Computed values

Task: estimate the r2SCAN result for LaCo3CuC (space group P6/mmm).
Answer: magnetic moment 0.30 μB/formula unit

Task: estimate the r²SCAN+U result for RbFe2F7 (space group P4/mmm).
Answer: total spin moment 0.00 μB/formula unit

Task: estimate the mBEEF result for intermetallic Fe5Al2 (space group R-3m).
Answer: net magnetic moment 11.31 μB/formula unit

Q: What does r2SCAN give for Fe6SnGe (iron tin germanide) (space group P4/mmm)?
A: The total spin moment is 15.81 μB/formula unit.

Task: estimate the r2SCAN result for U4Co4AlGe (uranium cobalt aluminum germanide) (space group P-4) (remark: the magnetic order is undecided).
Answer: net magnetic moment per formula unit 5.24 μB

Q: What does PBE give for CoNiAl2 (space group Cmcm)?
A: The total magnetic moment is 0.41 μB per formula unit.

Q: What does rVV10 give for L10 NiFe (space group P4/mmm)?
A: The net magnetic moment per formula unit is 3.08 μB.

Task: estimate the PBEsol result for Ta6VCr2Co3 (space group Immm) (remark: another spin order may be lower).
Answer: magnetic moment 2.31 μB per formula unit

Q: What does r2SCAN give for SrYSnSb3 (strontium yttrium tin antimonide) (space group P21/m)?
A: The magnetic moment is 0.00 μB per formula unit.

Task: estimate the PBE result for intermetallic ScNbRu2 (space group Fm-3m).
Answer: total magnetic moment 0.00 μB/formula unit

Task: estimate the PBEsol result for Fe3CoNi2 (space group Pmmm) (remark: another spin order may be lower).
Answer: magnetic moment per formula unit 10.59 μB

Task: estimate the PBEsol result for V7CrGa4N4 (space group P63mc).
Answer: magnetic moment 1.25 μB per formula unit

Q: What does r2SCAN give for intermetallic LuRuAl (space group Cmcm)?
A: The net moment per formula unit is 0.00 μB.

Q: What does r2SCAN give for Fe3AlSb (iron aluminum antimonide) (space group I4/m)?
A: The magnetic moment is 7.46 μB/formula unit.

Q: What does HSEsol give for SnCd8Hg4Mg3S16 (space group P-4m2)?
A: The magnetic moment per formula unit is 0.00 μB.

Q: What does r2SCAN give for Y4GaGe2 (yttrium gallium germanide) (space group I-42d) (remark: the magnetic order is undecided)?
A: The magnetic moment is 0.38 μB per formula unit.